Calculated properties

When AlAs (aluminium arsenide) (F-43m, #216) (keeping the AlP lattice) is calculated with PBEsol, the mean high-frequency relative permittivity is 9.120, the long-wavelength index of refraction (isotropic average) is 3.020 and the n<sub>e</sub> − n<sub>o</sub> is 0.000. In experiments on unstrained AlAs (F-43m), the refractive index is 2.98 (at 870 nm). In experiments on unstrained AlAs (sphalerite, F-43m), the electronic permittivity is 8.16 (extrapolated to high frequency).